First-principles data

Hf2RhIrAs2 (Pm) by r2SCAN shifted to the HSE06 gap → calculated absorption threshold measured from the band-gap energy 0.04 eV, threshold energy for direct absorption of 10 per micrometer 2.08 eV, direct absorption coefficient at 589 nm 10 per μm, ideal solar cell efficiency for a 0.5 μm thick absorber with direct absorption only 16.8 %
SrMgAsH (P4/nmm) by r2SCAN shifted to the HSE06 gap → calculated absorption threshold measured from the band-gap energy 0.51 eV, threshold energy for direct absorption of 10 per micrometer 3.31 eV, direct absorption coefficient at 589 nm 0.0093 per μm, ideal solar cell efficiency for a 0.5 μm thick absorber with direct absorption only 11.1 %
Ba3As14 (P21/c) by r2SCAN+rVV10 shifted to the HSE06 gap → calculated absorption threshold measured from the band-gap energy 0.08 eV, threshold energy for direct absorption of 10 per micrometer 2.03 eV, direct absorption coefficient at 589 nm 12 per μm, ideal solar cell efficiency for a 0.5 μm thick absorber with direct absorption only 24.9 %
MnGa2S4 (P-42m) by r2SCAN shifted to the HSE06 gap → calculated absorption threshold measured from the band-gap energy 0.16 eV, threshold energy for direct absorption of 10 per micrometer 4.06 eV, direct absorption coefficient at 589 nm 0.00 per μm, ideal solar cell efficiency for a 0.5 μm thick absorber with direct absorption only 6.6 %
P2Te2S9 (Cc) by r2SCAN+rVV10 shifted to the HSE06 gap → calculated absorption threshold measured from the band-gap energy 0.12 eV, threshold energy for direct absorption of 10 per micrometer 2.20 eV, direct absorption coefficient at 589 nm 0.00 per μm, ideal solar cell efficiency for a 0.5 μm thick absorber with direct absorption only 18.5 %
cristobalite-like GeSe2 (I-42d) by r2SCAN+rVV10 shifted to the HSE06 gap → calculated absorption threshold measured from the band-gap energy 0.47 eV, threshold energy for direct absorption of 10 per micrometer 3.00 eV, direct absorption coefficient at 589 nm 0.00 per μm, ideal solar cell efficiency for a 0.5 μm thick absorber with direct absorption only 5.8 %
N2TeSe2 (C2/m) by r2SCAN+rVV10 shifted to the HSE06 gap → calculated absorption threshold measured from the band-gap energy 0.57 eV, threshold energy for direct absorption of 10 per micrometer 1.56 eV, direct absorption coefficient at 589 nm 34 per μm, ideal solar cell efficiency for a 0.5 μm thick absorber with direct absorption only 16.8 %
RbCeNiS3 (Cmcm) by r2SCAN+rVV10 shifted to the HSE06 gap → calculated absorption threshold measured from the band-gap energy 0.09 eV, threshold energy for direct absorption of 10 per micrometer 1.92 eV, direct absorption coefficient at 589 nm 35 per μm, ideal solar cell efficiency for a 0.5 μm thick absorber with direct absorption only 27.2 %
Li2YPO (P4/mmm) by r2SCAN shifted to the HSE06 gap → calculated absorption threshold measured from the band-gap energy 0.00 eV, threshold energy for direct absorption of 10 per micrometer 0.67 eV, direct absorption coefficient at 589 nm 13 per μm, ideal solar cell efficiency for a 0.5 μm thick absorber with direct absorption only 17.5 %
Na2IrH2F8 (C2/m) by r2SCAN shifted to the HSE06 gap → calculated absorption threshold measured from the band-gap energy 0.11 eV, threshold energy for direct absorption of 10 per micrometer 5.69 eV, direct absorption coefficient at 589 nm 0.00 per μm, ideal solar cell efficiency for a 0.5 μm thick absorber with direct absorption only 2.6 %
Rb2Te (P63/mmc) by r2SCAN+rVV10 shifted to the HSE06 gap → calculated absorption threshold measured from the band-gap energy 0.52 eV, threshold energy for direct absorption of 10 per micrometer 3.69 eV, direct absorption coefficient at 589 nm 0.00 per μm, ideal solar cell efficiency for a 0.5 μm thick absorber with direct absorption only 10.4 %
Na2MgPo2 (Ibam) by r2SCAN+rVV10 shifted to the HSE06 gap → calculated absorption threshold measured from the band-gap energy 0.13 eV, threshold energy for direct absorption of 10 per micrometer 3.06 eV, direct absorption coefficient at 589 nm 2.6 per μm, ideal solar cell efficiency for a 0.5 μm thick absorber with direct absorption only 23.2 %
PbYCuSe3 (Cmcm) by r2SCAN shifted to the HSE06 gap → calculated absorption threshold measured from the band-gap energy 0.20 eV, threshold energy for direct absorption of 10 per micrometer 2.79 eV, direct absorption coefficient at 589 nm 0.00 per μm, ideal solar cell efficiency for a 0.5 μm thick absorber with direct absorption only 15.9 %
NdCuMgSe3 (P21/m) by r2SCAN shifted to the HSE06 gap (remark: 4f levels left out) → calculated absorption threshold measured from the band-gap energy 0.53 eV, threshold energy for direct absorption of 10 per micrometer 3.07 eV, direct absorption coefficient at 589 nm 2.1 per μm, ideal solar cell efficiency for a 0.5 μm thick absorber with direct absorption only 20.8 %
LiGd2RuO6 (P21/c) by r2SCAN shifted to the HSE06 gap → calculated absorption threshold measured from the band-gap energy 0.14 eV, threshold energy for direct absorption of 10 per micrometer 3.11 eV, direct absorption coefficient at 589 nm 0.00 per μm, ideal solar cell efficiency for a 0.5 μm thick absorber with direct absorption only 8.2 %
La4N2S3 (Pnnm) by r2SCAN shifted to the HSE06 gap → calculated absorption threshold measured from the band-gap energy 0.67 eV, threshold energy for direct absorption of 10 per micrometer 3.31 eV, direct absorption coefficient at 589 nm 0.00 per μm, ideal solar cell efficiency for a 0.5 μm thick absorber with direct absorption only 7.1 %